Simulation summary

[r2SCAN] Ti2W3 (R-3m): ab-plane electron-phonon resistivity at 300 K = 28.66 uOhm cm, phonon-limited resistivity along the c axis at 300 K = 26.89 uOhm cm, electron-phonon coupling strength λ = 0.614, electron mean free path at 300 K = 3.377 nm